Computed values

* 1T-hafnium disulfide: G0W0 from r2SCAN (with r2SCAN's spin-orbit coupling added) calculated direct bandgap E_g,dir (G0W0 with SOC) 3.13 eV, calculated difference between the direct and fundamental band gaps (G0W0+SOC) 0.82 eV
* La3Bi6SbAs2 (C2/m), -0.5% equibiaxial strain in (010): r2SCAN lowest zone-center optical phonon frequency (negative if imaginary) 18.36 cm⁻¹
* KAuBr2Cl2 (C2/c): r2SCAN+rVV10 B/G 2.51, longitudinal elastic wave velocity (v_l) 2.38 km s⁻¹, v_t 1.21 km s⁻¹, average elastic wave velocity v_m 1.36 km s⁻¹, Debye temperature θ_D 132 K, minimal lattice thermal conductivity (k_min) 0.29 W/mK
* Li6Sr3Nb2O11 (Pmma): HSE06 calculated minimum direct band gap 5.28 eV, calculated electronic band gap E_g with SOC included 5.20 eV